- tetragonal Sr3Sc2O6 in I4/mmm, No. 139, (001) surface plane, outermost layer O, subsurface Sr: r2SCAN tensile surface stress averaged over directions 1.4 N/m
- orthorhombic BaHfTe3 in Pnma, No. 62, gap: HSE06, wavelength: 248, thickness: 500: r2SCAN+rVV10 calculated Kane energy of the transition across the least direct gap 0.25 eV
- Rb2K2HgSb2 in R-3m: r2SCAN+rVV10 electrons per atom (filled shells, Rb 4p) 6.0, band centre from the valence band top (filled shells, Rb 4p) -12.00 eV, electrons per atom (filled shells, K 3p) 6.0, band centre from the valence band top (filled shells, K 3p) -14.56 eV, electrons per atom (filled shells, Hg 5d) 9.9, band centre from the valence band top (filled shells, Hg 5d) -7.12 eV
- rhombohedral Li4RuH6 in R-3c, No. 167: HSE06 electronic permittivity 4.00, refractive index 2.00, birefringence 0.033, reflectance below the gap 0.111, electronic polarisability 11.2 Å³ per formula unit
- GdAlO3 in R-3c: r2SCAN shifted to the HSE06 gap refractive index at long wavelengths 1.94, electronic permittivity 3.75, refractive index at 589 nm 1.96, birefringence at long wavelengths 0.038, birefringence at 589 nm 0.039, Abbe number 62
- Fm-3m TbTe(100) on a P-4m2 Ga2AsP(100) [zincblende (110)] substrate: r2SCAN+rVV10 (remark: this method failed a lab check: work of separation) work of separation 0.91 J/m²
- tetragonal Zr5Si2Te in I4/mcm, No. 140: r2SCAN permittivity at 633 nm (ε1) 3.2, permittivity at 633 nm (ε2) 18
- tetragonal LaY3O4F4 in I4mm, No. 107: HSE06+BSE (remark: doubtful) binding energy of the lowest direct exciton 1.154 eV, energy of the lowest bright exciton 5.432 eV, refractive index at 589 nm with excitons 1.895
- trigonal Sr3NbSn2O9 in P-3m1, No. 164: HSE06 (remark: doubtful: the run may have ended in a false, metastable or unconverged electronic or spin state) lowest optical phonon at the zone centre (negative if imaginary) -474.9 cm⁻¹
- Pm-3m HoMg(110) on a P4_2/mnm IrO2(110) substrate: r2SCAN+rVV10 work of separation 5.78 J/m², shortest distance across 1.98 Å, contact potential -2.26 eV
- Zr_Co at the 7-fold CoSi2(001)/Si(001) interface, 1.69×10¹⁴ per cm²: HSE06 (remark: another sort of site lies lower; a lone dopant may differ; an idealized interface; the same calculation in r2SCAN failed its lab check) electron barrier 0.35 eV, hole barrier 0.80 eV
- rock salt SnAs: r2SCAN highest phonon energy 19 meV
- cubic KNa2Sb in Fm-3m, No. 225: r2SCAN+rVV10 (remark: without LO-TO splitting) highest zone-center phonon 153 cm⁻¹
- tetragonal Tl3ReClF6 in P4/mbm, No. 127: r2SCAN electron density of states mass 0.67 m_e, effective density of conduction states at 300 K 1.4e+19 per cm³, distance to the next conduction band of its spin 0.00 eV, distance to the conduction bottom of the other spin 0.04 eV, hole mass 37 m_e, hole density of states mass 19 m_e
- monoclinic GeIrS4 in C2/m, No. 12: r2SCAN+rVV10 states at Fermi level with spin-orbit coupling 0.81 per eV per atom
- orthorhombic Li2TaNbO6 in Amm2, No. 38: PET-OMat-S (machine-learned potential) lowest optical phonon at the zone centre (negative if imaginary) 102.2 cm⁻¹, mean lattice thermal conductivity at 300 K 4.104 W/(m K), mean lattice thermal conductivity at 300 K with a single isotope of each element 4.134 W/(m K)